* tetragonal TiTaO4 (I-4m2): DFT (LDA) total magnetic moment 0.75 μB/formula unit
* Pb2CdV2O8 (P21/m): DFT (r2SCAN) total magnetic moment 0.00 μB/formula unit